La₂Pt (Pnma); r2SCAN; density: 9.059 g/cm³; mean distance to the nearest neighbour: 2.902 Å; lattice constant a: 7.388 Å; lattice constant b: 5.107 Å; lattice constant c: 9.190 Å; mean distance from the La site to its first shell of neighbours: 3.085 Å
amorphous In88Ge12 oxide; r2SCAN+rVV10 (remark: a learned potential made the glass); density: 6.511 g/cm³; Young's modulus: 103.155 GPa; mean coordination of the cations: 5.422; mean bond length: 2.119 Å; formation energy: -1.777 eV/atom
HfWSi2C4 (P3m1), P3m1 order with 10% unlike pairs; r2SCAN; density: 7.869 g/cm³; mean distance to the nearest neighbour: 1.947 Å; lattice constant a: 3.224 Å; lattice constant c: 21.88 Å
PaBN (Cmcm); r2SCAN; density: 11.70 g/cm³; cohesive energy: 7.13 eV/atom; states at Fermi level: 0.66 per eV per atom